We ran r2SCAN+U on tetragonal CoCrO4 (I41md, No. 109) and found that its Co 3d orbital occupancy per atom is 7.1, its band center ε_3d − E_F of occupied Co states is -3.24 eV, its Cr 3d orbital occupancy per atom is 3.9, its band center ε_3d − E_F of occupied Cr states is -3.58 eV, its O 2p orbital occupancy per atom is 4.8 and its band center ε_2p − E_F of occupied O states is -3.86 eV.
When orthorhombic Ca2Ir2La (Immm, No. 71) is calculated with r2SCAN, the CIELAB lightness L* is 77, the a* is -1, the CIE b* is 3 and the metric chroma C*_ab is 3.